Formula & Symmetry & experiment & Method & Vibrational entropy at 50 K [J/(mol K)] & Vibrational entropy at 100 K [J/(mol K)] & Vibrational entropy at 200 K [J/(mol K)] & Vibrational entropy at 298 K [J/(mol K)] & Vibrational entropy at 600 K [J/(mol K)] & Vibrational entropy at 1000 K [J/(mol K)] \\
\hline
P$_{2}$O$_{5}$ & Fdd2 & P4O10 (phase not stated): standard entropy = 228.9 J/(mol K) (298 K) & r²SCAN & 8.4 & 28.0 & 68.6 & 105.0 & 192.5 & 270.9 \\